Computed values

| crystal | space group | case | theory | remark | result |
|---|---|---|---|---|---|
| ScPt₂Ga₇ | I4/mmm, no. 139 | +1.2% biaxial strain in the (110) plane | PBEsol | - | mean atomic volume 17.3 Å3/atom |
| Ca₂MgCrN₄ | Pmn2₁, no. 31 | - | r2SCAN | - | electric field gradient Vzz at Ca -3.39 ×10²¹ V/m²; (Vxx − Vyy)/Vzz at the Ca site 0.21; modulus of the calcium nuclear quadrupole coupling e²Qq/h 3.34 MHz; frequency of the uppermost Ca NQR line 0.713 MHz; electric field gradient Vzz at Mg 0.62 ×10²¹ V/m²; (Vxx − Vyy)/Vzz at the Mg site 0.32 |
| Mn₂Ni₅Ge | P4/mmm, no. 123 | - | r2SCAN | - | calculated density 8.63 g/cc; formation energy with respect to competing phases 39 meV atom⁻¹; cohesive energy 4.43 eV per atom; total DOS at the Fermi energy 0.50 per eV per atom |
| CuInZrSe₃ | Cmcm, no. 63 | valence-band holes | r2SCAN with spin–orbit coupling | The undoped crystal's own electrons and holes change the coefficient by 10 μV/K or more up to 10¹⁹ per cm³ at 600 K and up to 10²⁰ at 900 K, and the second set's often at heavier doping and lower temperature too. Those values hang on the gap, and on giving electrons and holes the same relaxation time. r2SCAN usually makes a gap too narrow. HSE06 gives these bands a gap of 0.78 eV | Seebeck coefficient at 600 K and a carrier concentration of 1e+18 cm⁻³ 160 uV/K; Seebeck coefficient at 600 K and a carrier concentration of 1e+19 cm⁻³ 388 uV/K; Seebeck coefficient at 600 K and a carrier concentration of 1e+20 cm⁻³ 226 uV/K; Seebeck coefficient at 600 K and a carrier concentration of 1e+21 cm⁻³ 82 uV/K |